First-principles data

| Compound | Method | Remark | Result |
|---|---|---|---|
| Im-3m Na(110) on P6/mmm HfB2(10-11) | r²SCAN+rVV10 | - | W_sep 1.31 J/m²; minimum distance across the interface d_min 2.66 Å; work function of Na minus that of HfB2 -1.46 eV |
| cubic NaCl(100) deposited on cubic CuI(100) | r²SCAN+rVV10 | - | W_sep 0.170 J/m²; minimum distance across the interface d_min 2.33 Å; dipole potential step across the interface -1.78 eV |
| hcp Er(0001) deposited on tetragonal AgInSe2(101) | r²SCAN+rVV10 | this method failed a lab check: work of separation | W_sep 3.09 J/m² |
| hexagonal Pt2B(0001) deposited on hexagonal Zr(0001) | r²SCAN+rVV10 | - | W_sep 4.67 J/m²; minimum distance across the interface d_min 2.62 Å; work function of Pt2B minus that of Zr 1.04 eV |
| NiAl(110) on AlN(11−20) (wurtzite structure) | r²SCAN+rVV10 | this method failed its lab check | W_sep 2.18 J/m²; W_ad (capped at 2γ_metal) 2.18 J/m²; angle of contact 85 deg |
| Fm-3m Co2FeAl(100) on P4/nmm PaAs2(001) | r²SCAN+rVV10 | - | W_sep 4.40 J/m²; minimum distance across the interface d_min 2.38 Å; work function of Co2FeAl minus that of PaAs2 -0.387 eV |
| Mo-terminated Mo2B(001)/Cd(0001) interface | r²SCAN+rVV10 | - | W_sep 2.71 J/m²; equilibrium interfacial distance d_0 2.37 Å |
| Cr(110) on BeAl2O4(100) (olivine structure) | r²SCAN+rVV10 | this method failed a lab check: a work of adhesion's change between two substrates | W_sep 1.85 J/m²; W_ad (capped at 2γ_metal) 1.85 J/m²; angle of contact 114 deg |
| P63/mmc SrCuAs(10-12) on I4mm Pb2ZrTiO6(100) [perovskite (110)] | r²SCAN+rVV10 | - | W_sep 1.58 J/m²; minimum distance across the interface d_min 2.12 Å; dipole potential step across the interface -0.29 eV |
| P3121 Se(10-10) on P-4m2 AlGaAs2(100) [zincblende (110)] | r²SCAN+rVV10 | - | W_sep 0.718 J/m²; minimum distance across the interface d_min 2.35 Å; dipole potential step across the interface 0.104 eV |
| tetragonal RbN3(112) deposited on cubic CaSe(100) | r²SCAN+rVV10 | - | W_sep 0.48 J/m²; minimum distance across the interface d_min 2.50 Å; dipole potential step across the interface -1.49 eV |
| Pnma PtSi(101) on F-43m NiMnSb(111) | r²SCAN+rVV10 | - | W_sep 3.06 J/m²; minimum distance across the interface d_min 2.32 Å; work function of PtSi minus that of NiMnSb 1.28 eV |
| P63/mcm Sc5Si3(0001) on P63/mmc Ti2AlN(0001) | r²SCAN+rVV10 | - | W_sep 3.83 J/m²; minimum distance across the interface d_min 2.59 Å; work function of Sc5Si3 minus that of Ti2AlN -0.655 eV |
| monoclinic La2Si2O7(011) deposited on orthorhombic BaTiO3(010) | r²SCAN+rVV10 | - | W_sep 0.99 J/m²; minimum distance across the interface d_min 2.24 Å; dipole potential step across the interface -0.58 eV |
| Ag(111) on TiO2(110) (brookite structure) | r²SCAN+rVV10 | this method failed a lab check: a work of adhesion's change between two substrates | W_sep 0.71 J/m²; W_ad (capped at 2γ_metal) 0.71 J/m²; angle of contact 115 deg |
| Ru(0001) on Ta-ended TaN(0001) (ε-TaN structure) | r²SCAN+rVV10 | - | W_sep 6.40 J/m²; W_ad (capped at 2γ_metal) 6.40 J/m²; angle of contact 13.3 deg; equilibrium interfacial distance d_0 1.94 Å |
| orthorhombic BaCO3(101) deposited on cubic SrTiO3(100) | r²SCAN+rVV10 | - | W_sep 0.951 J/m²; minimum distance across the interface d_min 2.10 Å; dipole potential step across the interface -1.31 eV |
| rhombohedral AlF3(10-11) deposited on hexagonal MoSe2(0001) | r²SCAN+rVV10 | - | W_sep 0.16 J/m²; minimum distance across the interface d_min 3.05 Å; dipole potential step across the interface 0.21 eV |
| P2/c YTaO4(001) on P21/c Bi2O3(010) | r²SCAN+rVV10 | - | W_sep 0.67 J/m²; minimum distance across the interface d_min 2.07 Å; dipole potential step across the interface 1.65 eV |
| cubic Ir(110) deposited on orthorhombic NdRhO3(100) | r²SCAN+rVV10 | this method failed a lab check: work of separation | W_sep 3.14 J/m² |
| α2-Ti3Al(0001) deposited on antifluorite Li2O(111) | r²SCAN+rVV10 | this method failed a lab check: work of separation | W_sep 0.97 J/m² |
| tetragonal ZnSiAs2(110) deposited on tetragonal AlInP2(100) [zincblende (110)], lattice match 2 | r²SCAN+rVV10 | - | W_sep 1.94 J/m²; minimum distance across the interface d_min 2.29 Å; dipole potential step across the interface 0.0757 eV |
| zircon-type HfSiO4(110) deposited on tetragonal LaOF(001) | r²SCAN+rVV10 | - | W_sep 1.57 J/m²; minimum distance across the interface d_min 2.05 Å; dipole potential step across the interface 1.28 eV |
| hexagonal WSe2(0001) deposited on rhombohedral MoS2(0001) | r²SCAN+rVV10 | - | W_sep 0.363 J/m²; minimum distance across the interface d_min 3.65 Å; dipole potential step across the interface -0.125 eV |
| cubic ScAl3(111) deposited on orthorhombic Ge2ON2(100) | r²SCAN+rVV10 | this method failed a lab check: work of separation | W_sep 3.20 J/m² |
| hexagonal Ho(10-11) deposited on rhombohedral SrZrN2(10-14) | r²SCAN+rVV10 | this method failed a lab check: work of separation | W_sep 1.90 J/m² |
| cubic K2Se(110) deposited on tetragonal KAgO(101), lattice match 2 | r²SCAN+rVV10 | - | W_sep 0.351 J/m²; minimum distance across the interface d_min 2.63 Å; dipole potential step across the interface 1.15 eV |
| rhombohedral PdCoO2(01-12) deposited on tetragonal Sr2Nb5O9(001) | r²SCAN+rVV10 | - | W_sep 1.71 J/m²; minimum distance across the interface d_min 2.04 Å; work function of PdCoO2 minus that of Sr2Nb5O9 2.22 eV |
| cubic TiCoSb(110) deposited on rock-salt MgO(100), lattice match 2 | r²SCAN+rVV10 | - | W_sep 0.823 J/m²; minimum distance across the interface d_min 2.10 Å; dipole potential step across the interface 1.94 eV |
| tetragonal TaMoN(001) deposited on fcc Cu(111), lattice match 2 | r²SCAN+rVV10 | - | W_sep 2.10 J/m²; minimum distance across the interface d_min 2.09 Å; work function of TaMoN minus that of Cu -2.01 eV |
| orthorhombic SrHfO3(010) deposited on cubic InP(100), lattice match 2 | r²SCAN+rVV10 | - | W_sep 1.30 J/m²; minimum distance across the interface d_min 2.10 Å; dipole potential step across the interface -0.337 eV |
| delafossite PtCoO2(0001) deposited on body-centered tetragonal In(110), lattice match 3 | r²SCAN+rVV10 | - | W_sep 4.25 J/m²; minimum distance across the interface d_min 2.58 Å; work function of PtCoO2 minus that of In 1.26 eV |